Computed values

Mn at infinite dilution in In8SbAs7 (F-43m) was studied in r2SCAN+rVV10 (remark: it replaces In; with a chemical potential of -0.4 eV for the replaced atom), where its heat of solution from its element equals 0.23 eV.
A dilute N solute on S's site in Cu2GeS3 (Imm2) was studied in DFT-r2SCAN (remark: with a chemical potential of -0.6 eV for the replaced atom), where its heat of solution from its element equals 0.93 eV.
Ca at infinite dilution in L10 MnPd was studied in DFT-r2SCAN (remark: it replaces Mn; with a chemical potential of -0.74 eV for the replaced atom), where its heat of solution from its element equals 0.15 eV.
A dilute Zr solute in Ag (Fm-3m) was studied in DFT-r2SCAN (remark: it replaces Ag), where its heat of solution from its element equals 0.43 eV, its heat of solution at saturation equals 0.67 eV, its change of volume equals 4.9 Å³ per solute atom and its strongest binding with a neighbouring vacancy equals -0.10 eV.